{"formula": "MnRh2Ir5", "sg": "I4/mmm", "xc": "r2SCAN + spin-orbit coupling", "magnetocrystalline anisotropy constant [MJ/m³]": -9.89, "E_MCA [meV per magnetic atom]": -6.9, "spin magnetisation [T]": 0.22}
{"formula": "MnPt6Zn", "sg": "#123", "xc": "r2SCAN + spin-orbit coupling", "magnetocrystalline anisotropy constant [MJ/m³]": -1.69, "E_MCA [meV per magnetic atom]": -1.2, "spin magnetisation [T]": 0.43}
{"formula": "Rb2Cr2TiSe6", "sg": "#12", "xc": "r2SCAN + spin-orbit coupling", "magnetocrystalline anisotropy constant [MJ/m³]": 0.011, "E_MCA [meV per magnetic atom]": 0.0098, "spin magnetisation [T]": 0.25}
{"formula": "Co2Ni5Pt4", "sg": "#12", "xc": "r2SCAN + spin-orbit coupling", "magnetocrystalline anisotropy constant [MJ/m³]": 2.29, "E_MCA [meV per magnetic atom]": 0.29, "anisotropy field [T]": 7.3, "magnetic hardness parameter": 2.16, "BH_max limit [kJ/m³]": 123, "spin magnetisation [T]": 0.79}